{"formula": "Sr-In-Ga compound Sr5InGa5", "sg": "P-6m2", "xc": "r2SCAN", "spectral extent of optical hyperbolicity [eV]": 0.00, "mean interband ε″ (800–2500 nm)": 30}
{"formula": "Nb-Pd compound Nb3Pd", "sg": "Cmmm", "xc": "r2SCAN", "spectral extent of optical hyperbolicity [eV]": 0.00, "mean interband ε″ (800–2500 nm)": 58}
{"formula": "Sc8PtGa2", "sg": "C2/m", "xc": "r2SCAN", "spectral extent of optical hyperbolicity [eV]": 0.00, "mean interband ε″ (800–2500 nm)": 37}
{"formula": "Co-Pt compound Co3Pt", "sg": "Pmm2", "xc": "r2SCAN", "spectral extent of optical hyperbolicity [eV]": 0.00, "mean interband ε″ (800–2500 nm)": 45}
{"formula": "Ta2NbW", "sg": "P4/mmm", "xc": "r2SCAN", "spectral extent of optical hyperbolicity [eV]": 0.00, "mean interband ε″ (800–2500 nm)": 12}
{"formula": "Sr2RhO4 (distrontium rhodate)", "sg": "I4/mmm", "xc": "r2SCAN", "spectral extent of optical hyperbolicity [eV]": 0.94, "mean interband ε″ (800–2500 nm)": 0.30}
{"formula": "Nb-Pd-Zn compound NbPd14Zn", "sg": "P4/mmm", "xc": "r2SCAN", "spectral extent of optical hyperbolicity [eV]": 0.00, "mean interband ε″ (800–2500 nm)": 58}
{"formula": "Ba-La-Ag-Al compound BaLaAg5Al5", "sg": "Pmmm", "xc": "r2SCAN", "spectral extent of optical hyperbolicity [eV]": 0.00, "mean interband ε″ (800–2500 nm)": 21}
{"formula": "lanthanum palladium gold germanide La2PdAu3Ge4", "sg": "P-4m2", "xc": "r2SCAN", "spectral extent of optical hyperbolicity [eV]": 0.00, "mean interband ε″ (800–2500 nm)": 30}
{"formula": "strontium gold aluminum silicide Sr2Au6AlSi", "sg": "R-3m", "xc": "r2SCAN", "spectral extent of optical hyperbolicity [eV]": 0.00, "mean interband ε″ (800–2500 nm)": 35}
{"formula": "Y-Ag-Au compound Y3Ag2Au", "sg": "P-3m1", "xc": "r2SCAN", "spectral extent of optical hyperbolicity [eV]": 0.00, "mean interband ε″ (800–2500 nm)": 31}
{"formula": "NSe2Ti6", "sg": "C2/m", "xc": "r2SCAN", "spectral extent of optical hyperbolicity [eV]": 0.00, "mean interband ε″ (800–2500 nm)": 43}
{"formula": "Ca2AgBi", "sg": "P4/mmm", "xc": "r²SCAN+rVV10", "spectral extent of optical hyperbolicity [eV]": 0.00, "mean interband ε″ (800–2500 nm)": 24}
{"formula": "lanthanum platinum phosphide La2PtP", "sg": "R-3m", "xc": "r²SCAN+rVV10", "spectral extent of optical hyperbolicity [eV]": 0.00, "mean interband ε″ (800–2500 nm)": 8.3}
{"formula": "Ni-Au-In compound NiAuIn4", "sg": "P4/mmm", "xc": "r2SCAN", "spectral extent of optical hyperbolicity [eV]": 0.00, "mean interband ε″ (800–2500 nm)": 23}
{"formula": "Ag-Zn-In compound Ag6Zn6In", "sg": "P6/mmm", "xc": "r2SCAN", "spectral extent of optical hyperbolicity [eV]": 0.00, "mean interband ε″ (800–2500 nm)": 68}